Calculated properties

With r2SCAN, we obtain for hexagonal Ba2Zn6Sn3 in P-62m a 5d-projected local density of states at the Fermi level per eV per barium atom of 0.57, a 3d-projected local density of states at the Fermi level per eV per zinc atom of 0.004, a 5s-projected local density of states at the Fermi level per eV per tin atom of 0.008 and a 5p-projected local density of states at the Fermi level per eV per tin atom of 0.16.

With r2SCAN, we obtain for cubic YSc3O6 in Ia-3 an Y 4d electron count per atom (filled states) of 1.2, an occupied Y 4d band centre relative to the VBM of -2.46 eV, a Sc 3d electron count per atom (filled states) of 1.2, an occupied Sc 3d band centre relative to the VBM of -2.28 eV, an O 2p electron count per atom (filled states) of 5.0 and an occupied O 2p band centre relative to the VBM of -1.80 eV.